BaNi3Se4 (space group P2) was studied in r²SCAN, where its unit-cell volume (8 atoms) equals 194.8 Å³.
Within r²SCAN, magnesium tin nitride (space group #33) is found to have a unit cell volume of 222.7 Å³, a number of formula units Z of 4 and a volume per atom of 13.92 Å³.
B4N3Sb (space group P3m1) was studied in GGA-PBEsol, where its unit cell volume equals 70.74 Å³ and its number of atoms in the cell equals 8.
Within r²SCAN+rVV10, Tl4HgBr6 (space group P4/mnc) is found to have a cell volume V of 681.8 Å³, a number of atoms in the cell of 22 and a volume per atom of 30.99 Å³.
Within PET-OMat-S (machine-learned potential), L12 Zn3Ti is found to have a unit-cell volume (4 atoms) of 60.21 Å³.
Zn2As (space group #129) was studied in GGA-PBEsol, where its unit cell volume equals 98.83 Å³, its number of formula units Z equals 2 and its volume per atom equals 16.47 Å³.
TiPdNaCl7 (space group #12) was studied in r²SCAN+U, where its volume of the unit cell equals 1192 Å³, its number of atoms in the cell equals 40 and its volume per atom equals 29.79 Å³.
Within DFT-LDA, zinc-blende SiGe (space group F-43m) is found to have a volume of the unit cell (8 atoms) of 164.7 Å³.
Sn2ScKO6 (space group #25) was studied in GGA-PBEsol, where its cell volume equals 135.1 Å³, its number of atoms in the cell equals 10 and its volume per atom equals 13.51 Å³.
VMoCo2As4 (space group #187) was studied in PET-OMat-S (machine-learned potential), where its volume of the unit cell (Z = 1) equals 119.3 Å³.
Al2BiLaO6 (space group #146) was studied in r²SCAN, where its volume of the unit cell (hexagonal axes, Z = 3) equals 328.6 Å³.
Within r²SCAN+U, Ni3Ca2O8 (space group #12) is found to have a unit cell volume (26 atoms) of 287.3 Å³.
Within r²SCAN, AlB3P4 (space group #215) is found to have a unit cell volume (8 atoms) of 110.5 Å³ and a volume per atom of 13.81 Å³.
Within GAM, GaCr2 (space group #139) is found to have a unit cell volume (6 atoms) of 74.53 Å³.
Within GGA-PBE, CuCoSi4 (space group #166) is found to have a unit-cell volume (hexagonal axes, Z = 3) of 248.0 Å³.
Sn2LaKO6 (space group #123) was studied in GGA-PBEsol, where its unit-cell volume (10 atoms) equals 138.6 Å³ and its volume per atom equals 13.86 Å³.